First-principles data

Crystal, Symmetry, Theory, Result
Sr2Mg3F10, "C2/m, #12", r2SCAN meta-GGA, minimum magnesium–fluorine bond distance d_min 1.92 Å; minimum strontium–fluorine bond distance d_min 2.45 Å
NaBaLaH6, P3, r2SCAN meta-GGA, minimum lanthanum–hydrogen bond distance d_min 2.37 Å; minimum sodium–hydrogen bond distance d_min 2.40 Å; minimum barium–hydrogen bond distance d_min 2.68 Å
FrAuNpSe3, "Cmcm, #63", r2SCAN+rVV10, minimum gold–selenium bond distance d_min 2.56 Å; minimum neptunium–selenium bond distance d_min 2.85 Å; minimum francium–selenium bond distance d_min 3.67 Å
Sc4RuTe, P21/m, r2SCAN meta-GGA, minimum scandium–ruthenium bond distance d_min 2.56 Å; minimum scandium–tellurium bond distance d_min 2.96 Å
C11H17N3O3, "Pc, #7", r2SCAN+rVV10, minimum hydrogen–nitrogen bond distance d_min 1.03 Å; minimum carbon–hydrogen bond distance d_min 1.08 Å; minimum carbon–oxygen bond distance d_min 1.23 Å; minimum carbon–nitrogen bond distance d_min 1.32 Å; dNN(C–C) 1.43 Å
BaMnSe3, "C2/c, #15", r2SCAN+rVV10, minimum manganese–selenium bond distance d_min 2.48 Å; minimum barium–selenium bond distance d_min 3.34 Å
C10H14Cu2I2N4Se2, "P21/c, #14", r2SCAN+rVV10, minimum carbon–hydrogen bond distance d_min 1.08 Å; minimum carbon–nitrogen bond distance d_min 1.35 Å; minimum carbon–selenium bond distance d_min 1.86 Å; minimum copper–selenium bond distance d_min 2.48 Å; minimum copper–iodine bond distance d_min 2.63 Å
Cs2MgCdBi2, P-4m2, r2SCAN+rVV10, minimum cadmium–bismuth bond distance d_min 3.02 Å; minimum magnesium–bismuth bond distance d_min 3.02 Å; minimum cesium–bismuth bond distance d_min 3.83 Å
Ti2InSb3, "P-4m2, #115", r2SCAN meta-GGA, minimum indium–antimony bond distance d_min 2.81 Å; minimum titanium–antimony bond distance d_min 2.93 Å
Ba4AuTe3, "Pmmm, #47", r2SCAN+rVV10, minimum barium–gold bond distance d_min 3.42 Å; minimum barium–tellurium bond distance d_min 3.46 Å
Ce2PdIn8, "P4/mmm, #123", r2SCAN meta-GGA, minimum palladium–indium bond distance d_min 2.80 Å; dNN(In–In) 3.00 Å; minimum cerium–indium bond distance d_min 3.28 Å
Mg2Ag3Au3, "Immm, #71", r2SCAN meta-GGA, minimum magnesium–gold bond distance d_min 2.77 Å; dNN(Ag–Ag) 2.83 Å; minimum silver–gold bond distance d_min 2.83 Å
SrSnO3, "C2/c, #15", r2SCAN meta-GGA, minimum tin–oxygen bond distance d_min 1.98 Å; minimum strontium–oxygen bond distance d_min 2.40 Å
Cu3Ag, "P21/m, #11", r2SCAN meta-GGA, dNN(Cu–Cu) 2.46 Å; minimum copper–silver bond distance d_min 2.68 Å
ScPtGaSi, "Cmc21, #36", r2SCAN meta-GGA, minimum platinum–silicon bond distance d_min 2.47 Å; minimum gallium–silicon bond distance d_min 2.50 Å; minimum scandium–platinum bond distance d_min 2.79 Å
SrPt3O4, "Pm-3n, #223", r2SCAN meta-GGA, minimum platinum–oxygen bond distance d_min 2.08 Å; minimum strontium–oxygen bond distance d_min 2.54 Å
Li2CdZnF6, "R3, #146", r2SCAN meta-GGA, minimum lithium–fluorine bond distance d_min 1.91 Å; minimum zinc–fluorine bond distance d_min 2.00 Å; minimum cadmium–fluorine bond distance d_min 2.18 Å
Y6PtIn2, P-62m, r2SCAN meta-GGA, minimum yttrium–platinum bond distance d_min 2.88 Å; minimum yttrium–indium bond distance d_min 3.29 Å
BaCaAs, "I4/mmm, #139", r2SCAN+rVV10, minimum calcium–arsenic bond distance d_min 3.17 Å; minimum barium–arsenic bond distance d_min 3.41 Å
Ba2ZnF6, Cmce, r2SCAN meta-GGA, minimum zinc–fluorine bond distance d_min 1.93 Å; minimum barium–fluorine bond distance d_min 2.60 Å
Ti5Zn, P-62m, r2SCAN meta-GGA, dNN(Ti–Ti) 2.75 Å; minimum titanium–zinc bond distance d_min 2.81 Å
UP2O8I, C2/m, r2SCAN meta-GGA, minimum phosphorus–oxygen bond distance d_min 1.51 Å; minimum uranium–oxygen bond distance d_min 2.14 Å; minimum oxygen–iodine bond distance d_min 2.19 Å
AlTa(PO4)2(SO4), "Cc, #9", r2SCAN meta-GGA, minimum sulfur–oxygen bond distance d_min 1.45 Å; minimum phosphorus–oxygen bond distance d_min 1.49 Å; minimum aluminum–oxygen bond distance d_min 1.84 Å; minimum tantalum–oxygen bond distance d_min 1.89 Å
NbI5Br, "Cm, #8", r2SCAN+rVV10, minimum niobium–bromine bond distance d_min 2.42 Å; minimum niobium–iodine bond distance d_min 2.68 Å